{"formula": "zircon-type lutetium vanadate", "sg": "I41/amd", "xc": "r²SCAN", "volume of the conventional unit cell (Z = 4) [Å³]": 308.2}
{"formula": "monoclinic Ag2Ni5", "sg": "C2/m", "xc": "GGA-PBE", "volume of the conventional unit cell [Å³]": 180.3, "number of formula units Z": 2}
{"formula": "cubic Mo3Ni2Si", "sg": "Fd-3m", "xc": "GGA-PBE", "volume of the conventional unit cell [Å³]": 1272, "number of formula units Z": 16}
{"formula": "defect chalcopyrite zinc aluminum telluride", "xc": "HSEsol", "volume of the conventional unit cell (14 atoms) [Å³]": 419.2}
{"formula": "orthorhombic Be2HfNi", "sg": "Cmcm", "xc": "r²SCAN", "volume of the conventional unit cell (Z = 4) [Å³]": 193.0}
{"formula": "monoclinic AgCu15Gd16O48", "sg": "C2/m", "xc": "HSE", "volume of the conventional unit cell [Å³]": 1765, "number of atoms in the cell": 160}
{"formula": "InGa3N4", "sg": "P-43m", "xc": "vdW-DF2", "volume of the conventional unit cell (8 atoms) [Å³]": 111.0, "volume per atom [Å³]": 13.88}
{"formula": "monoclinic dicesium carbonate", "sg": "P21/c", "xc": "r²SCAN", "volume of the conventional unit cell [Å³]": 508.1, "number of formula units Z": 4}